Computed values

Q: What does DFT (r2SCAN) give for ZrTiSb in I4/mmm, #139?
A: The N(E<sub>F</sub>) including spin-orbit coupling is 0.43 per eV per atom.

Q: What does HSE06 with spin–orbit coupling give for electrons in BiOS in I4/mmm?
A: The 600 K Seebeck coefficient when doped to 1e+18 carriers per cubic centimeter is -478 μV K⁻¹, the 600 K Seebeck coefficient when doped to 1e+19 carriers per cubic centimeter is -283 μV K⁻¹ and the 600 K Seebeck coefficient when doped to 1e+20 carriers per cubic centimeter is -108 μV K⁻¹.

Task: estimate the DFT (r2SCAN) result for a dilute Sr solute in Ag in Fm-3m (remark: it replaces Ag).
Answer: heat of solution ΔH<sub>sol</sub> from the pure element 0.21 eV, heat of solution ΔH<sub>sol</sub> at the solubility limit 1.30 eV, relaxation volume ΔV<sub>rel</sub> 18.0 Å³ per solute atom and maximum binding energy between the solute and a neighbouring vacancy 0.43 eV

Task: estimate the DFT (r2SCAN) result for HfFe<sub>4</sub>Au in F-43m, #216 (remark: without LO-TO splitting).
Answer: highest optical phonon frequency at Γ 369 cm-1

Task: estimate the DFT-PBEsol result for Ti<sub>3</sub>MoAl<sub>2</sub>C<sub>2</sub> in P3m1, #156.
Answer: atomic volume 13.4 A^3/atom

Task: estimate the DFT (r2SCAN) result for AgIr<sub>5</sub>S<sub>8</sub> in F-43m, #216.
Answer: elastic stiffness constant C<sub>11</sub> 168 GPa, elastic stiffness constant C<sub>12</sub> 115 GPa and elastic stiffness constant C<sub>44</sub> 33.0 GPa

Q: What does r²SCAN+rVV10 give for KLiSnBr<sub>6</sub> in P-31c, #163?
A: The calculated E<sub>g</sub>^dir (with SOC) is 2.33 eV.

Task: estimate the r²SCAN and r²SCAN+rVV10 result for Zn<sub>3</sub>BeTe<sub>4</sub> in P-43m, #215 (remark: signs depend on the cell's orientation).
Answer: r41 Pockels coefficient -2.48 pm/V

Q: What does DFT (r2SCAN) give for Mg<sub>6</sub>IrZn<sub>12</sub> in R-3, #148?
A: The V<sub>zz</sub>(Mg) is -1.63 ×10²¹ V/m², the η<sub>Q</sub>(Mg) is 0.58, the absolute value of the nuclear quadrupole coupling constant of magnesium is 7.85 MHz and the highest NQR transition frequency for Mg is 2.23 MHz.

Task: estimate the DFT (r2SCAN) result for CuIn<sub>3</sub>Sn in C2/m, #12.
Answer: V<sub>zz</sub>(Cu) -2.40 ×10²¹ V/m², η<sub>Q</sub>(Cu) 0.57, absolute value of the nuclear quadrupole coupling constant of copper 12.7 MHz, highest NQR transition frequency for Cu 6.71 MHz, V<sub>zz</sub>(Sn) -5.25 ×10²¹ V/m² and η<sub>Q</sub>(Sn) 0.04

Task: estimate the DFT (r2SCAN) result for NiBe<sub>7</sub> in Fm-3m, #225 (spin-orbit: if heavy).
Answer: logarithmic average phonon frequency ω<sub>log</sub> 38.7 meV, intrinsic London penetration depth from r²SCAN, with any correction for spin-orbit coupling 32 nm, intrinsic coherence length ξ<sub>0</sub> (r²SCAN, SOC-corrected where applicable) 1124 nm and r2SCAN λ⟨ω²⟩ with spin-orbit correction where applied 1050 meV²

Task: estimate the DFT-PBEsol result for Ba<sub>4</sub>Mg<sub>3</sub>Cu in P4/mmm, #123.
Answer: lowest zone-center optical phonon frequency (negative if imaginary) 30.86 cm-1